Calculated properties

Q: What does PBEsol give for Lu2Si2O7 (C2/m) (+1.5% biaxial strain in the (100) plane)?
A: The static dielectric constant κ is 9.1.